Computed values

CuMg2AlSe4 (I-42m) by Boltzmann equation in the hybrid HSE06 => off-diagonal share of the lattice thermal conductivity at 300 K in an HSE06 BTE calculation 3.12 %, ratio of largest to smallest principal lattice thermal conductivity at 300 K from the phonon Boltzmann equation at the HSE06 level 1.08, HSE06-BTE phonon thermal conductivity at 300 K, minimised over all directions 4.82 W m⁻¹ K⁻¹, average phonon broadening relative to mode frequency at 300 K from the BTE with the HSE06 hybrid functional 2.08 %, orientation-averaged phonon thermal conductivity at 300 K calculated with the HSE06 hybrid functional 4.94 W m⁻¹ K⁻¹